DFT results

| crystal | space group | case | theory | calculated bandgap [eV] |
|---|---|---|---|---|
| Nb2ON2F | No. 65 | - | r2SCAN | 0.00 |
| NiFeTi2 | No. 225 | spin polarization neglected | r2SCAN | 0.00 |